DFT results

| formula | space group | method | result |
|---|---|---|---|
| Rb2NiF4 | I4/mmm | r²SCAN+U | unit cell volume (Z = 2) 229.2 Å³ |
| Mo-Fe compound Mo₃Fe | Pm3̄n, No. 223 | DFT (PBEsol) | unit cell volume 113.8 Å³; number of formula units Z 2 |
| Mg-Ti compound Mg₂Ti₃ | P3̄m1, No. 164 | DFT (r2SCAN) | unit cell volume (Z = 1) 95.70 Å³ |
| BaSr₂Zr₂PbO₉ | P3m1, No. 156 | MACE-MPA-0 (machine-learned potential) | unit cell volume 230.1 Å³; number of atoms in the cell 15 |
| zirconium molybdenum silicide (Zr₄MoSi₃) | I4/mcm, No. 140 | DFT (PBEsol) | unit cell volume 566.4 Å³; number of atoms in the cell 32 |
| tantalum silicide (Ta₈Si₅) | C2/c, No. 15 | DFT (PBEsol) | unit cell volume 2440 Å³; number of atoms in the cell 156 |
| barium strontium titanium oxide (Ba₃SrTi₂O₈) | Amm2, No. 38 | DFT (r2SCAN) | unit cell volume 418.0 Å³; number of formula units Z 2 |
| MgHg₅Se₄Te₂ | P3m1, No. 156 | DFT (r2SCAN) | unit cell volume 372.5 Å³; number of formula units Z 1; volume per atom 31.04 Å³ |
| Li4NF | R-3m | hybrid DFT (HSE06) | unit cell volume (hexagonal axes) 178.0 Å³; number of formula units Z 3; volume per atom 9.890 Å³ |
| Sr2ZrTiO6 | I4/m | DFT (PBEsol) | unit cell volume 255.2 Å³; number of formula units Z 2 |
| InGaAl₂Sb₂As₂ | Cm, No. 8 | DFT (r2SCAN) | unit cell volume 435.3 Å³; number of formula units Z 2; volume per atom 27.20 Å³ |
| lanthanum oxycarbonate (La₂O₂(CO₃)) | Ama2, No. 40 | DFT (r2SCAN) | unit cell volume (Z = 4) 461.1 Å³ |